DFT results

1. RhTa₈ [I4/mmm]: PBEsol + spin-orbit coupling root mean square Fermi speed 0.47 ×10⁶ m/s, coupling weighted logarithmic mean phonon energy 14 meV, coupling weighted root mean square phonon energy 16 meV, lambda times mean square phonon energy 120 meV², phonon energy below which half of lambda lies 15 meV, highest phonon energy 24 meV
2. AlNb₄C₃ MAX phase: r2SCAN meta-GGA root mean square Fermi speed 0.41 ×10⁶ m/s, coupling weighted logarithmic mean phonon energy 30 meV, coupling weighted root mean square phonon energy 42 meV, lambda times mean square phonon energy 650 meV², phonon energy below which half of lambda lies 25 meV, highest phonon energy 82 meV
3. AlPd₂Sr₂ [Fdd2]: r2SCAN meta-GGA root mean square Fermi speed 0.30 ×10⁶ m/s, coupling weighted logarithmic mean phonon energy 12 meV, coupling weighted root mean square phonon energy 15 meV, lambda times mean square phonon energy 98 meV², phonon energy below which half of lambda lies 11 meV, highest phonon energy 38 meV
4. PdGa5 [I4/mcm]: r2SCAN meta-GGA root mean square Fermi speed 0.93 ×10⁶ m/s, coupling weighted logarithmic mean phonon energy 10 meV, coupling weighted root mean square phonon energy 13 meV, lambda times mean square phonon energy 87 meV², phonon energy below which half of lambda lies 10 meV, highest phonon energy 34 meV